crystal, symmetry, functional, result
Cu2InGaS4, I-4, r2SCAN, temperature coefficient of the conduction band edge at 300 K (fixed lattice) -0.13 meV/K; fixed-lattice zero-point renormalisation of the conduction band edge -31 meV; CB edge energy shift ΔEc at 300 K excluding lattice expansion -57 meV
CaAl2O4, P21/m, r2SCAN, fixed-lattice dE_VBM/dT at 300 K 0.24 meV/K; zero-point renormalization of the valence band maximum at fixed lattice parameters 360 meV; electron–phonon renormalisation of the valence band maximum at 300 K with fixed lattice parameters 392 meV
YTaO4, P21/c, r2SCAN, fixed-lattice dE_VBM/dT at 300 K 0.49 meV/K; zero-point renormalization of the valence band maximum at fixed lattice parameters 314 meV; electron–phonon renormalisation of the valence band maximum at 300 K with fixed lattice parameters 397 meV